Computed values

With r²SCAN, we obtain for IrTe2 (P-3m1) a resistivity temperature coefficient α at room temperature of 0.35 % per K, a specific electrical resistance at 77 K of 9.2 μΩ·cm, a ρ_wire (8 nm, 300 K, best of three axes) of 53 μΩ·cm, an electronic mean free path λ at room temperature weighted by contribution to the current of 3.7 nm, a transport relaxation time τtr (Drude model, 300 K) of 4.8 fs and an electronic thermal conductivity from the Wiedemann–Franz law at room temperature of 16 W/m·K.